- SrCaP₂Se₆ (space group Pc, no. 7): HSEsol volume of the conventional unit cell 505.8 Å³, number of formula units Z 2
- hcp metallic rhodium (space group P6₃/mmc, no. 194): WC volume of the conventional unit cell 27.43 Å³, number of atoms in the cell 2, volume per atom 13.71 Å³
- orthorhombic SiS2 (space group Ibam): r²SCAN+D3(BJ) volume of the conventional unit cell 291.2 Å³, number of formula units Z 4
- ordered Si₀.₅Ge₀.₃₇₅Sn₀.₁₂₅ (space group Pm, no. 6): r²SCAN volume of the conventional unit cell (8 atoms) 181.8 Å³, volume per atom 22.73 Å³
- Ni3TeO6 (space group R3): revPBE+D3 (remark: D3 may have made this false) volume of the conventional unit cell (hexagonal axes) 315.0 Å³, number of atoms in the cell 30, volume per atom 10.50 Å³
- 2H-BaMnO3 (space group P63/mmc): MACE-MPA-0 (machine-learned potential) (remark: not the ground state) volume of the conventional unit cell (10 atoms) 144.4 Å³, volume per atom 14.44 Å³
- Y₂ScPt₆Pd₃ (space group C2/m, no. 12): HSE06 volume of the conventional unit cell 399.9 Å³, number of formula units Z 2, volume per atom 16.66 Å³
- Sc₃Ni₂Ag₃ (space group P-62m, no. 189): r²SCAN volume of the conventional unit cell (8 atoms) 138.3 Å³
- In₂TeS (space group Pmn2₁, no. 31): PBEsol volume of the conventional unit cell 218.8 Å³, number of formula units Z 2, volume per atom 27.35 Å³
- Hg₄In₄Pb₉ (space group I4/m, no. 87): r²SCAN volume of the conventional unit cell 973.1 Å³, number of formula units Z 2
- Sr₃Pd₃GeP₂ (space group P-6m2, no. 187): r²SCAN+rVV10 volume of the conventional unit cell (9 atoms) 202.8 Å³
- LiAgCuTaTe4 (space group P222): MS1 volume of the conventional unit cell (8 atoms) 247.3 Å³
- NbAgCo₄ (space group F-43m, no. 216): PBEsol volume of the conventional unit cell (24 atoms) 292.2 Å³, volume per atom 12.17 Å³
- Ca₄AgPd₃Zn₂ (space group C2, no. 5): PET-OMat-S (machine-learned potential) volume of the conventional unit cell (Z = 2) 448.9 Å³
- Zn₂LuSbO₆ (space group C2/m, no. 12): PBEsol volume of the conventional unit cell (Z = 2) 234.5 Å³, volume per atom 11.73 Å³
- Ru₄NiCu₅ (space group P3m1, no. 156): r²SCAN volume of the conventional unit cell 124.9 Å³, number of formula units Z 1